Computed values

1. CaLaCo4P4 (space group P4/mmm): SevenNet-0 (machine-learned potential) cell volume V 151.2 Å³, number of formula units Z 1